First-principles data

compound, symmetry, system, measured, theory, calculated energy gap [eV]
TiCo3Zn2, P4/mmm, -, -, r2SCAN meta-GGA, 0.00
BaInVF6, P3m1, parallel spin alignment, -, HSE12, 3.76
Cs2S4O13, P-1, -, -, r2SCAN+rVV10, 5.62
K2TeF6, P31c, -, -, r2SCAN meta-GGA, 5.06
HfAg, P4/nmm, -, -, r2SCAN meta-GGA, 0.00
InSn3C3N, Pm, -, -, B1WC, 1.42
Si2CSn, Fmm2, "+3.6% biaxial strain in the (001) plane, other dimensions held", -, mBJ, 0.34
Ag2IrCl6, R-3, -, -, HSE06 hybrid DFT, 0.14
ordered In0.8Ga0.2P, I-4, -, "In0.8Ga0.2P (alloy, F-43m): band gap 1.54 eV (single crystal, 300 K, direct, absorption)", PBEsol0+SOC, 2.26
Zn4In2Te5, I41/amd, -, -, HSE06 hybrid DFT, 0.00
PbMg3Cl8, R-3m, -, -, HSE06 hybrid DFT, 4.82
NbTi2Mo5, I4/mmm, on the lattice of NbW2Mo5, -, HISS, 0.00
Ba3In2As2P2, Cm, +1.5% biaxial strain in the (001) plane, -, r2SCAN0, 1.69
Ba3GeO5, I4/mcm, -, -, HSE06 hybrid DFT, 4.55
Ti6CoAu, I4/mmm, -, -, r2SCAN-L, 0.00
Sr2SiO4, P21/m, at 4 GPa, -, GW (G0W0@r2SCAN), 7.32